Within r2SCAN+rVV10, amorphous Sb20Si16Se64 (remark: a learned potential made the glass) is found to have a vibrational contribution to the entropy at 300 K of 4.80 k_B per atom and a phonon zero-point energy of 30.6 meV/atom.
Na2MnCr2Se6 (sodium manganese chromium selenide) [No. 12] was studied in r2SCAN, where its Cv(50 K) equals 77 J/(mol K), its Cv(100 K) equals 176 J/(mol K), its Cv(200 K) equals 242 J/(mol K), its Cv(298 K) equals 258 J/(mol K), its Cv(600 K) equals 271 J/(mol K) and its Cv(1000 K) equals 273 J/(mol K).
Within r2SCAN, harmonic, at constant volume, strontium zinc tungstate (Sr2ZnWO6) [No. 14] is found to have a lattice specific heat at 298 K in the harmonic approximation (r2SCAN) of 201 J/(mol K).
Within PBEsol+DMFT, intermetallic WRuIrRh [No. 47] is found to have a γ of 4.400 mJ/(mol K²).
Li2PaPuSe4 (lithium protactinium plutonium selenide) [No. 10] was studied in r2SCAN, where its E_above_hull equals 26 meV/atom, its cohesive energy equals 4.50 eV/atom, its density of states at the Fermi level equals 0.36 per eV per atom, its unrenormalised electronic heat capacity coefficient equals 6.80 mJ/(mol K²), its D_calc equals 6.93 g/cm^3 and its formation energy with SOC equals -1.620 eV/atom.
intermetallic SrNiZnAl2 [No. 107] was studied in PBEsol+DMFT, where its γ equals 7.725 mJ/(mol K²).
intermetallic CrRh2 [No. 141] was studied in PBEsol+DMFT, where its γ equals 16.341 mJ/(mol K²).
Within r2SCAN, Hf4Ir7Si6 (hafnium iridium silicide) [No. 229] is found to have an E_above_hull of 0.0 meV/atom, a cohesive energy of 7.12 eV/atom, a density of states at the Fermi level of 0.20 per eV per atom, an unrenormalised electronic heat capacity coefficient of 7.8 mJ/(mol K²), a D_calc of 14.28 g/cm^3 and a formation energy with SOC of -1.030 eV/atom.
Nd6TbTe8 (neodymium terbium telluride) [No. 225] was studied in r2SCAN, harmonic, at constant volume, where its lattice specific heat at 298 K in the harmonic approximation (r2SCAN) equals 366 J/(mol K).
CaYBiSe4 (calcium yttrium bismuth selenide) [No. 10] was studied in r2SCAN+rVV10, where its Cv(50 K) equals 70.0 J/(mol K), its Cv(100 K) equals 130.2 J/(mol K), its Cv(200 K) equals 161.0 J/(mol K), its Cv(298 K) equals 168.7 J/(mol K), its Cv(600 K) equals 172.9 J/(mol K) and its Cv(1000 K) equals 174.3 J/(mol K).
Within PBEsol+DMFT, Mn4NbPtC2 (manganese niobium platinum carbide) [No. 71] is found to have a γ of 33.800 mJ/(mol K²).
Tl2CuCl2Br2 [No. 139] ((110) biaxial strain, ε = +2%) was studied in PBEsol+DMFT, where its γ equals 16.478 mJ/(mol K²).